Within r²SCAN, MoZn (space group I4/mmm) is found to have a shear modulus of 56.0 GPa, a Young's modulus of 152 GPa, a Poisson ratio of 0.36, a density of 9.03 g/cm³, a hydrostatic bulk modulus of 176 GPa and a universal anisotropy index of 5.8.
Ta4InC2As (space group P-6m2) was studied in r²SCAN, where its shear modulus equals 107 GPa, its Young's modulus equals 271 GPa, its Poisson ratio equals 0.27, its density equals 13.1 g/cm³, its hydrostatic bulk modulus equals 196 GPa and its universal anisotropy index equals 0.75.
Within r²SCAN, sodium tellurite (Na$_{2}$TeO$_{3}$) (space group P2$_{1}$/c) is found to have a shear modulus of 26.0 GPa, a Young's modulus of 64.1 GPa, a Poisson ratio of 0.23, a density of 4.26 g/cm³, a hydrostatic bulk modulus of 39.7 GPa and a universal anisotropy index of 0.27.
Mg2TaN3 (space group C2/c) was studied in r²SCAN, where its shear modulus equals 79.2 GPa, its Young's modulus equals 204 GPa, its Poisson ratio equals 0.29, its density equals 6.14 g/cm³, its hydrostatic bulk modulus equals 157 GPa and its universal anisotropy index equals 1.7.